Crystal & Space group & Method & Remark & Result \\
\hline
CoF6Ti & #12 & r2SCAN+U & has imaginary modes & most imaginary phonon frequency -39 cm-1; highest phonon frequency 719 cm-1; highest longitudinal phonon frequency at gamma 719 cm-1 \\
Na2Cu2Si4O11·2H2O & P-1 & r2SCAN & has imaginary modes & most imaginary phonon frequency -90 cm-1; highest phonon frequency 3821 cm-1; highest longitudinal phonon frequency at gamma 3821 cm-1 \\
Ca3Ga2O6 & I4/mmm & r2SCAN & has imaginary modes & most imaginary phonon frequency -81 cm-1; highest phonon frequency 773 cm-1; highest longitudinal phonon frequency at gamma 768 cm-1 \\
BaH2O10V2Zn3 & #166 & r2SCAN & has imaginary modes & most imaginary phonon frequency -21 cm-1; highest phonon frequency 3123 cm-1; highest longitudinal phonon frequency at gamma 3123 cm-1 \\
AsHgSb & #160 & r2SCAN+rVV10 & has imaginary modes & most imaginary phonon frequency -10 cm-1; highest phonon frequency 236 cm-1 \\